With perturbation theory (r2SCAN), we obtain for HgCd<sub>4</sub>Se<sub>5</sub> (R3m, no. 160) a high-frequency dielectric constant used as input to AMSET of 7.7. With strained cells' stresses (r2SCAN), we obtain for ZrSnO<sub>4</sub> (Cmmm, no. 65) a longitudinal modulus used as AMSET input of 340 GPa. Calculations on amorphous Al51La33Ta16 oxide with r2SCAN+rVV10 (remark: a learned potential made the glass) yield a constant-volume specific heat (harmonic approximation, 500 K) of 0.502 J/g·K and a constant-volume specific heat (harmonic approximation, 600 K) of 0.522 J/g·K. With r2SCAN+rVV10, we obtain for AuCl<sub>5</sub> (Cmcm, no. 63) a mean Bader atomic volume of gold of 21.7 Å³ and a mean Bader atomic volume of chlorine of 28.0 Å³. With r²SCAN, we obtain for Sc6CoSn2 (P-62m) an average interband contribution to Im(ε) in the 800–2500 nm range of 25. With r²SCAN, we obtain for Cu3AsSe2S2 (C2) a shortest Cu–S distance of 2.25 angstrom, a shortest As–S distance of 2.30 angstrom and a shortest Cu–Se distance of 2.39 angstrom. Calculations on YMn3(BO3)4 (R3) with r2SCAN+U shifted to the HSE06 gap yield a long-wavelength index of refraction of 2.00, a high-frequency relative permittivity of 4.00, an index of refraction at 589 nm of 2.11, a Δn(λ → ∞) of 0.082, a birefringence at a wavelength of 589 nm of 0.066 and a lowest photon energy with direct absorption coefficient α<sub>dir</sub> ≥ 1 μm⁻¹ of 2.74 eV. With WC, we obtain for Sr<sub>8</sub>Pd<sub>5</sub>Au (I-4, no. 82) a DOS near E<sub>F</sub> (about ±0.4 eV) of 0.446 states/eV per atom. Calculations on I-42d ZnGeAs2(110) on Fm-3m Mg2Ge(110) with r2SCAN+rVV10 with HSE06 band edges yield a valence band offset E<sub>v</sub>(ZnGeAs<sub>2</sub>) − E<sub>v</sub>(Mg<sub>2</sub>Ge) of -0.24 eV and a conduction band offset E<sub>c</sub>(ZnGeAs<sub>2</sub>) − E<sub>c</sub>(Mg<sub>2</sub>Ge) of 0.36 eV. Calculations on the (0001) surface of Ni<sub>3</sub>Pd<sub>4</sub> (R-3m, no. 166) with r²SCAN yield a surface energy per unit area of 1.25 J/m2. Calculations on Ba<sub>5</sub>Ga<sub>6</sub>O<sub>14</sub> (Cmc2<sub>1</sub>, no. 36) with r²SCAN yield a highest polar longitudinal optical phonon frequency of 755 cm-1. Calculations on KCaBr<sub>2</sub>Cl (Cmcm, no. 63) with r2SCAN+rVV10 shifted to the HSE06 gap yield a long-wavelength index of refraction of 1.71, a high-frequency relative permittivity of 2.94, an index of refraction at 589 nm of 1.74, a Δn(λ → ∞) of 0.027, a birefringence at a wavelength of 589 nm of 0.030 and a constringence of 40. With r²SCAN, we obtain for NbWPd (P4/nmm) an ε<sub>1</sub> at 633 nm of 11 and a dielectric loss factor ε″ at 633 nm wavelength of 34. Calculations on Cd<sub>3</sub>In<sub>3</sub>P<sub>3</sub>SeS<sub>2</sub> (Cm, no. 8) with LDA (remark: doubtful: it includes the strain energy of another functional's geometry) yield a ΔE<sub>mix</sub> vs. R3m CdInPS and R3m CdInPSe of -0.169 meV/atom. Calculations on a cubic CoSi<sub>2</sub>(111)/orthorhombic ScAlN<sub>2</sub>(110) [wurtzite (10-10)] stack with r2SCAN+rVV10 (remark: this method failed a lab check: work of separation) yield a work per unit area to separate the interface into two free surfaces of 1.92 J/m2. With r²SCAN, we obtain for CrMnZn2 (Pm) a Zn–Zn nearest-neighbor distance of 2.53 angstrom and a shortest Cr–Mn distance of 2.59 angstrom. Calculations on SrZn<sub>2</sub>(AsO<sub>4</sub>)<sub>2</sub> (P2<sub>1</sub>/c, no. 14) with r2SCAN shifted to the HSE06 gap yield a long-wavelength index of refraction of 1.67, a high-frequency relative permittivity of 2.80, an index of refraction at 589 nm of 1.69, a Δn(λ → ∞) of 0.009, a birefringence at a wavelength of 589 nm of 0.010 and a constringence of 50. Calculations on C<sub>7</sub>H<sub>8</sub>MnO<sub>7</sub> (P3<sub>2</sub>21, no. 154) with r2SCAN+rVV10 yield a magnetization M of 0.00 μB per atom. With r2SCAN with spin–orbit coupling, we obtain for conduction electrons in Ba<sub>2</sub>CaSeO<sub>6</sub> (Fm-3m, no. 225) a maximum PF/τ at room temperature of 6.7 ×10¹⁰ W/(m K² s), a maximum PF/τ at 600 K of 19 ×10¹⁰ W/(m K² s) and a maximum PF/τ at 900 K of 31 ×10¹⁰ W/(m K² s). With r2SCAN+rVV10, we obtain for Li<sub>3</sub>OsBr<sub>8</sub> (C222, no. 21) an E<sub>hull</sub> of 46 meV/atom, a cohesive energy per atom of 3.04 eV atom⁻¹, a density of 4.60 g/cm³ and an E<sub>form</sub> (SOC) of -0.929 eV atom⁻¹. Calculations on PuNp$_{6}$N$_{12}$ (#148) with HSE yield a calculated E<sub>g</sub> of 1.08 eV. With PET-OMat-S (machine-learned potential), we obtain for Rh<sub>3</sub>Ni<sub>3</sub>Cu<sub>2</sub>Al<sub>8</sub> (P4/mmm, no. 123) (remark: without LO-TO splitting) a top zone-centre optical mode of 353 cm-1. With r2SCAN+rVV10, we obtain for a-HfO<sub>2</sub>-SrO (molar ratio 70:30) (remark: a learned potential made the glass) a constant-volume specific heat (harmonic approximation, 500 K) of 0.342 J/g·K and a constant-volume specific heat (harmonic approximation, 600 K) of 0.352 J/g·K. With r²SCAN, we obtain for CaNi<sub>2</sub>Al<sub>9</sub> (P6/mmm, no. 191) (remark: metallic, and in good metals electrons carry most of the heat) a ratio of bulk modulus to shear modulus of 1.66, a compressional wave velocity of 7.06 km s⁻¹, a transverse sound velocity of 4.08 km s⁻¹, a mean sound velocity v<sub>m</sub> of 4.53 km s⁻¹, a Θ<sub>D</sub> of 523 K and a κ<sub>L</sub>,min of 1.3 W/m-K.